Q: What does r2SCAN+rVV10 give for CaAgTaS4 (Cmcm)?
A: The energy above hull is 78 meV/atom, the cohesive energy is 4.93 eV/atom, the density is 4.37 g/cm³ and the formation energy with spin-orbit coupling is -1.212 eV/atom.

Q: What does r2SCAN give for Ca3Pt3Al (Cmcm)?
A: The permittivity at 633 nm (ε1) is -5.4 and the permittivity at 633 nm (ε2) is 7.0.

Task: estimate the HSE06 result for NaBr (P42/mnm).
Answer: computed band gap 5.35 eV
As measured, NaBr (NaCl structure, Fm-3m) has a band gap of 7.5 eV (approximate value).

Task: estimate the SevenNet-l3i5 (machine-learned potential) result for Ni5GaAs (P4/mmm).
Answer: lowest optical phonon at the zone centre (negative if imaginary) 113.2 cm⁻¹

Q: What does r2SCAN+rVV10 give for MgO(100) (Fm-3m) covered by Cr2AlC(0001) (P63/mmc)?
A: The shortest distance across is 2.28 Å and the interface dipole is 2.62 eV.

Q: What does r2SCAN with HSE06 band edges give for La on the Ca site in Ca2GeSiN4 (I-4) (2a position, fractional coordinates 0, 0, 0, equilibrated with the crystal's decomposition phases) (remark: further charges may be stable)?
A: The formation energy with Fermi level in mid gap is 0.76 eV.

Q: What does SOGGA give for Zr2TiNi (P4/mmm)?
A: The lowest optical phonon at the zone centre (negative if imaginary) is 115.9 cm⁻¹.

Q: What does HSE06 give for Sb3O4Cl (P2/c)?
A: The computed least direct gap is 4.11 eV, the computed band gap with spin-orbit coupling is 3.88 eV and the computed least direct gap with spin-orbit coupling is 4.07 eV.

Q: What does r2SCAN+rVV10 give for ZnPt3O8 (R-3m)?
A: The states at the Fermi level per eV per atom of its element (Zn 3d) is 0.091, the states at the Fermi level per eV per atom of its element (Pt 5d) is 0.36 and the states at the Fermi level per eV per atom of its element (O 2p) is 0.23.

Task: estimate the r2SCAN+rVV10 result for Mg(NH3)2Cl2 (Imma).
Answer: electron mass (along c) 0.41 m_e, electron mass (along b) 0.42 m_e and electron mass (along a) 0.43 m_e

Q: What does r2SCAN give for Sr2TbInS5 (Cmc21) (remark: 4f levels left out)?
A: The energy above hull is 13 meV/atom and the density is 4.58 g/cm³.

Task: estimate the HSE06 result for interstitial Y in hexagonal Y2O2S (P-3m1).
Answer: transition level above valence band (0/-1) 4.13 eV, transition level below conduction band (0/-1) 0.01 eV, transition level above valence band (-1/-2) 4.14 eV and transition level below conduction band (-1/-2) 0.00 eV

Task: estimate the r2SCAN+rVV10 result for BaSeF (C2/m).
Answer: hole mass (along b) 0.98 m_e, hole mass (at 5° from the normal to the bc plane) 8.9 m_e and hole mass (at 5° from c) 34 m_e

Task: estimate the r2SCAN with HSE06 band edges result for a vacant Mg site in MgGa2GeN4 (I-42m) (growth conditions most conducive to defect formation).
Answer: formation energy with Fermi level at valence band top (charge +4) 5.02 eV, formation energy with Fermi level at valence band top (charge +2) 5.58 eV, formation energy with Fermi level at valence band top (charge -1) 7.36 eV and formation energy with Fermi level at valence band top (charge -2) 9.34 eV

Q: What does r2SCAN+rVV10 with HSE06 band edges give for a Sr3SiO5(101) (P4/ncc)/InGaO3(10-12) (P63/mmc) stack?
A: The valence offset (film less substrate) is 0.95 eV and the conduction offset (film less substrate) is 3.26 eV.

Q: What does r2SCAN give for NiCu6Au5 (Cmmm)?
A: The electrons per atom (filled shells, Ni 3d) is 9.0, the band centre from the Fermi level (filled shells, Ni 3d) is -1.17 eV, the electrons per atom (filled shells, Cu 3d) is 9.8, the band centre from the Fermi level (filled shells, Cu 3d) is -2.53 eV, the electrons per atom (filled shells, Au 5d) is 9.7 and the band centre from the Fermi level (filled shells, Au 5d) is -4.98 eV.